Calculations on the magnesium chromium vanadium oxide Mg30CrVO32 (P4/mmm) with r²SCAN+U yield an other spins edge below the valence band top of 0.92 eV and an other spins edge above the conduction band bottom of 0.21 eV. With HSE06, we obtain for a B atom occupying an Al site (B_{Al}) in amorphous aluminum-magnesium-oxygen (28.6 at.% Al, 14.3 at.% Mg and 57.1 at.% O) (⟨…⟩ over sites) (remark: this method failed its lab check; a learned potential made the glass; often metastable; the carrier often lies away from the defect) a transition level above valence band (0/-1) of 5.50 eV and a transition level below conduction band (0/-1) of -0.32 eV. Calculations on the silver copper nickel oxide Ag2CuNiO4 (P2/m) with HSE06 yield a calculated gap of one spin of 2.86 eV. With HSE06 with r²SCAN's spin-orbit shift, we obtain for PtSe2 on MoS2 a calculated lower sheet's gap of 2.074 eV and a calculated upper sheet's gap of 1.741 eV.